First-principles data

compound, space group, case, functional, remark, result
Al₃La₂Si₂, "C2/m, #12", -, r2SCAN, -, 400–700 nm absorption cross section per volume of a sphere in water in the small-particle limit 12 μm²/μm³; 700–1350 nm absorption cross section per volume of a sphere in water in the small-particle limit 4.3 μm²/μm³
WTl₂RbF₆, "C2/m, #12", -, r²SCAN+U, -, magnitude of the spin contribution to the tungsten magnetic moment in the presence of SOC 1.48 Bohr magnetons; total spin magnetization with SOC 2.96 μB per formula unit
GaTlLi₂Se₄, "I4̄, #82", -, PET-OMAD-S+D3(BJ) (machine-learned potential), -, wavenumber of the lowest-lying optical phonon at the Brillouin zone centre (negative if imaginary) 48.85 cm⁻¹
ordered AlSb₀.₁₂₅As₀.₈₇₅, "F4̄3m, #216", antimony 3d5/2 core state, HSE06, -, core-level-to-VBM binding energy difference 524.05 eV
CeCl₂F₂, "Cmmm, #65", -, r²SCAN + spin-orbit coupling, -, valence-band spin-splitting energy 0.00 meV; valence-band spin-splitting constant 0.00 eV Å; conduction band spin-splitting energy 0.00 meV; spin-splitting parameter α of the conduction band 0.00 eV Å
Tl₃Gd(110), "Pm3̄m, #221", half a plane of Tl termination above GdTl, r2SCAN, -, isotropic part of the surface stress tensor (positive for tension) 1.0 N/m
Co₅CuLi₄O₁₂, "C2/m, #12", -, r²SCAN+U shifted to the HSE06 gap, -, refractive index n (λ → ∞) 2.79; electronic dielectric constant 7.80; RI at 589 nm 2.62; static electronic birefringence 0.706; birefringence at 589 nm 0.951; direct-transition absorption onset at α = 1 × 10⁴ cm⁻¹ 1.11 eV
beryllium polonide, "P6₃mc, #186", "temperature: 300, bands: hse06, carriers: holes, doping: 19", strained cells' stresses (r²SCAN), -, longitudinal modulus M passed to AMSET 96 GPa
In4Sb3As, P-43m, "neutral As vacancy, As-rich", r²SCAN+rVV10, -, formation energy before relaxation 3.28 eV
CaSrGe, "Pnma, #62", -, r2SCAN, -, elastic modulus c11 63.9 GPa; elastic modulus c12 17.5 GPa; elastic modulus c13 19.3 GPa; elastic modulus c22 70.3 GPa; elastic modulus c23 28.5 GPa; elastic modulus c33 61.1 GPa
Ir₃La, "R3̄m, #166", -, r2SCAN, -, bulk elastic modulus 197 GPa
RbH(100) [Fm3̄m]/LaCuO₂(011̄2) [R3̄m] stack, -, -, r²SCAN+rVV10, -, interface separation energy 0.39 J m-2; minimum interfacial distance 2.74 Å; interface dipole potential -1.27 eV
W₂CuNdO₈, "P1̄, #2", -, r²SCAN + spin-orbit coupling, "The undoped crystal's own electrons and holes change the coefficient by 10 μV/K or more up to 10¹⁸ per cm³ at 900 K, and the second set's often at heavier doping and lower temperature too. Those values hang on the gap, and on giving electrons and holes the same relaxation time. r2SCAN usually makes a gap too narrow. In the DFT code and without spin-orbit coupling, HSE06 gives these bands a gap of 2.52 eV", intrinsic thermopower at 900 K -552 μV K⁻¹
NiIrO4, Cmmm, -, r2SCAN, -, volume 10.2 Å³ per atom
C18H18N2O8, P-1, -, r²SCAN+rVV10 shifted to the HSE06 gap, -, direct-transition absorption onset at α = 1 × 10⁴ cm⁻¹ 4.35 eV; calculated absorption edge offset above Eg 0.28 eV; direct-transition absorption onset at α = 10 × 10⁴ cm⁻¹ 4.70 eV; α at 589 nm (direct transitions only) 0.00 per μm; ideal solar conversion efficiency of a 0.5 micron thick PV cell without phonon-assisted absorption 0.0 %
WPtCuO₆, "Pc, #7", at 600 K, r2SCAN, -, third- to second-order force ratio F3/F2 in percent at classical thermal displacements 20; Γ_4ph as a percentage of Γ_total for heat-carrying phonons 10; percentage of lattice thermal conductivity from wave-like tunnelling 15